At the r2SCAN meta-GGA level, La4CoNi3 (Pmm2) (remark: metallic, and in good metals electrons carry most of the heat) shows a bulk/shear modulus ratio of 4.05, a speed of sound (longitudinal) of 3.03 km s⁻¹, a transverse wave speed cT of 1.31 km s⁻¹, a Debye-averaged speed of sound of 1.47 km s⁻¹, a Debye temperature of 155 K and a minimum phonon thermal conductivity of 0.39 W m⁻¹ K⁻¹.
According to r2SCAN meta-GGA, Rh3Sn2Ge (Cmcm) (remark: metallic, and in good metals electrons carry most of the heat) has a bulk/shear modulus ratio of 3.11, a speed of sound (longitudinal) of 4.83 km s⁻¹, a transverse wave speed cT of 2.29 km s⁻¹, a Debye-averaged speed of sound of 2.58 km s⁻¹, a Debye temperature of 295 K and a minimum phonon thermal conductivity of 0.77 W m⁻¹ K⁻¹.
At the r2SCAN+rVV10 level, C7H5CuN4S (P2_1/c) shows a bulk/shear modulus ratio of 2.60, a speed of sound (longitudinal) of 3.54 km s⁻¹, a transverse wave speed cT of 1.79 km s⁻¹, a Debye-averaged speed of sound of 2.00 km s⁻¹, a Debye temperature of 269 K and a minimum phonon thermal conductivity of 0.80 W m⁻¹ K⁻¹.
According to r2SCAN meta-GGA, rubidium hexatitanate (Rb2Ti6O13) (C2/m) has a bulk/shear modulus ratio of 2.13, a speed of sound (longitudinal) of 7.23 km s⁻¹, a transverse wave speed cT of 3.88 km s⁻¹, a Debye-averaged speed of sound of 4.33 km s⁻¹, a Debye temperature of 549 K and a minimum phonon thermal conductivity of 1.5 W m⁻¹ K⁻¹.
According to r2SCAN meta-GGA, Ti4MoSe4 (I4/m) (remark: metallic, and in good metals electrons carry most of the heat) has a bulk/shear modulus ratio of 1.65, a speed of sound (longitudinal) of 5.26 km s⁻¹, a transverse wave speed cT of 3.05 km s⁻¹, a Debye-averaged speed of sound of 3.38 km s⁻¹, a Debye temperature of 384 K and a minimum phonon thermal conductivity of 0.92 W m⁻¹ K⁻¹.
At the r2SCAN meta-GGA level, Y7Pt3 (P6_3mc) (remark: metallic, and in good metals electrons carry most of the heat) shows a bulk/shear modulus ratio of 3.31, a speed of sound (longitudinal) of 3.45 km s⁻¹, a transverse wave speed cT of 1.60 km s⁻¹, a Debye-averaged speed of sound of 1.81 km s⁻¹, a Debye temperature of 179 K and a minimum phonon thermal conductivity of 0.41 W m⁻¹ K⁻¹.
At the r2SCAN meta-GGA level, Zr2Co3Ru (P6_3/mmc) (remark: metallic, and in good metals electrons carry most of the heat) shows a bulk/shear modulus ratio of 4.20, a speed of sound (longitudinal) of 5.08 km s⁻¹, a transverse wave speed cT of 2.16 km s⁻¹, a Debye-averaged speed of sound of 2.44 km s⁻¹, a Debye temperature of 297 K and a minimum phonon thermal conductivity of 0.88 W m⁻¹ K⁻¹.
At the r2SCAN meta-GGA level, Ni21InB20 (Pm-3m) (remark: metallic, and in good metals electrons carry most of the heat) shows a bulk/shear modulus ratio of 2.23, a speed of sound (longitudinal) of 7.12 km s⁻¹, a transverse wave speed cT of 3.77 km s⁻¹, a Debye-averaged speed of sound of 4.22 km s⁻¹, a Debye temperature of 614 K and a minimum phonon thermal conductivity of 1.9 W m⁻¹ K⁻¹.
According to r2SCAN+U+rVV10, AgCoF6 (P-1) has a bulk/shear modulus ratio of 1.81, a speed of sound (longitudinal) of 3.75 km s⁻¹, a transverse wave speed cT of 2.12 km s⁻¹, a Debye-averaged speed of sound of 2.35 km s⁻¹, a Debye temperature of 302 K and a minimum phonon thermal conductivity of 0.82 W m⁻¹ K⁻¹.
At the r2SCAN meta-GGA level, BaCaMnS3 (Pnma) shows a bulk/shear modulus ratio of 2.06, a speed of sound (longitudinal) of 4.71 km s⁻¹, a transverse wave speed cT of 2.56 km s⁻¹, a Debye-averaged speed of sound of 2.85 km s⁻¹, a Debye temperature of 293 K and a minimum phonon thermal conductivity of 0.65 W m⁻¹ K⁻¹.
According to r2SCAN meta-GGA, potassium trifluorostannate(II) (KSnF3) (P-1) has a bulk/shear modulus ratio of 2.03, a speed of sound (longitudinal) of 2.88 km s⁻¹, a transverse wave speed cT of 1.57 km s⁻¹, a Debye-averaged speed of sound of 1.75 km s⁻¹, a Debye temperature of 197 K and a minimum phonon thermal conductivity of 0.48 W m⁻¹ K⁻¹.
At the r2SCAN meta-GGA level, Zr10Bi7 (P-31m) (remark: metallic, and in good metals electrons carry most of the heat) shows a bulk/shear modulus ratio of 2.39, a speed of sound (longitudinal) of 4.07 km s⁻¹, a transverse wave speed cT of 2.11 km s⁻¹, a Debye-averaged speed of sound of 2.36 km s⁻¹, a Debye temperature of 244 K and a minimum phonon thermal conductivity of 0.56 W m⁻¹ K⁻¹.